[DFT (r2SCAN)] Co4Zn (I4/m): elastic constant (C16) = -52.6 GPa
[DFT (r2SCAN)] WPd6Pt (#38): field gradient Vzz (W) = -12.5 ×10²¹ V/m², field gradient's asymmetry (W) = 0.28
[DFT (r2SCAN)] Nb2Rh9Ga (#123): reflectance (450 nm) = 68 %, reflectance (550 nm) = 62 %, reflectance (633 nm) = 64 %, reflectance (650 nm) = 64 %
[r2SCAN+rVV10] Ag2NbO3 (#148): formation energy = -1.75 eV/atom